Sr₄V₄O₁₁ in C2 by HSE06, on the structure from r2SCAN, of the electrons alone, at long wavelengths -> index of refraction (n) 2.114, optical anisotropy Δn 0.034
Mn2TiO6 in C2/m by HSE06, on the structure from r2SCAN, of the electrons alone, at long wavelengths -> index of refraction (n) 2.578, optical anisotropy Δn 0.566
SrMn(CO₃)₂ in P1̄ by HSE06, on the structure from r2SCAN+U, of the electrons alone, at long wavelengths -> index of refraction (n) 1.659, optical anisotropy Δn 0.190